DFT results

formula	symmetry	case	theory	remark	result
La2Pd2O5	P42/m	interstitial O	r²SCAN with HSE06 band edges	further charges may be stable	unpaired-spin count for q = 0 0.00; unpaired-spin count for q = -1 1; unpaired-spin count for q = -2 0.00
orthorhombic perovskite SrZrO₃	Pnma	Zr vacancy	r²SCAN with HSE06 band edges	-	unpaired-spin count for q = +4 2; unpaired-spin count for q = +3 1; unpaired-spin count for q = +2 0.00; unpaired-spin count for q = 0 0.00; unpaired-spin count for q = -4 0.00
2H-MoS2	P63/mmc	interstitial Mn	r²SCAN+rVV10 with HSE06 band edges	-	unpaired-spin count for q = +2 5; unpaired-spin count for q = +1 4; unpaired-spin count for q = -2 1
Ba2Hf3O8	C2/m	F on O's site, site 8j at 0.09 0.22 0.89	r²SCAN with HSE06 band edges	-	unpaired-spin count for q = +1 0.00; unpaired-spin count for q = 0 1
NaVO2F2	P21	N on O's site, site 2a at 0.41 0.51 0.86	r²SCAN with HSE06 band edges	further charges may be stable	unpaired-spin count for q = +3 0.00; unpaired-spin count for q = +2 1; unpaired-spin count for q = +1 0.00
C₁₃H₂₀N₂O	P1̄	O vacancy	r²SCAN+rVV10 with HSE06 band edges	further charges may be stable	unpaired-spin count for q = +1 1; unpaired-spin count for q = 0 0.00; unpaired-spin count for q = -1 1
4H-ZnS	-	Zn on the S site, position 2a, x/a = 0, y/b = 0, z/c = 0.19	r²SCAN with HSE06 band edges	further charges may be stable	unpaired-spin count for q = +2 0.00; unpaired-spin count for q = +1 1; unpaired-spin count for q = 0 0.00; unpaired-spin count for q = -1 1
Ga₂TeS₂	I4₁md	S self-interstitial	r²SCAN+rVV10 with HSE06 band edges	-	unpaired-spin count for q = +1 1; unpaired-spin count for q = 0 0.00; unpaired-spin count for q = -2 0.00
ErMoO₄Cl	C2/m	S at the Cl position	r²SCAN with HSE06 band edges	-	unpaired-spin count for q = +3 0.00; unpaired-spin count for q = +2 1; unpaired-spin count for q = +1 0.00; unpaired-spin count for q = 0 1; unpaired-spin count for q = -1 0.00
LaTa₃O₉	Pnma	N at the O position, Wyckoff 8d, x = 0.03, y = 0.03, z = 0.16	r²SCAN with HSE06 band edges	-	unpaired-spin count for q = +3 0.00; unpaired-spin count for q = +2 1; unpaired-spin count for q = +1 0.00; unpaired-spin count for q = -1 0.00
AuPS₄	P1̄	O at the S position, 2i position, fractional coordinates 0.19, 0.77, 0.48	r²SCAN+rVV10 with HSE06 band edges	-	unpaired-spin count for q = 0 0.00; unpaired-spin count for q = -1 1
GaVO₄	Cmcm	Ga self-interstitial	r²SCAN with HSE06 band edges	-	unpaired-spin count for q = +3 0.00; unpaired-spin count for q = +2 1; unpaired-spin count for q = +1 2; unpaired-spin count for q = 0 1
PdSeO3	C2/m	interstitial Pd	r²SCAN+rVV10 with HSE06 band edges	-	unpaired-spin count for q = +2 0.00; unpaired-spin count for q = +1 1; unpaired-spin count for q = 0 0.00
Sr2GaNbO6	I4/m	W on Nb's site	r²SCAN with HSE06 band edges	further charges may be stable	unpaired-spin count for q = +1 0.00; unpaired-spin count for q = 0 1; unpaired-spin count for q = -1 2
hexagonal Al₄SiC₄	-	Al on the Si site	r²SCAN with HSE06 band edges	-	unpaired-spin count for q = 0 1; unpaired-spin count for q = -1 0.00
Y₃O₄Br	Cmcm	Br on the O site, Wyckoff 4c, x = 0, y = 0.57, z = 0.25	r²SCAN with HSE06 band edges	further charges may be stable	unpaired-spin count for q = +1 0.00; unpaired-spin count for q = 0 1; unpaired-spin count for q = -1 0.00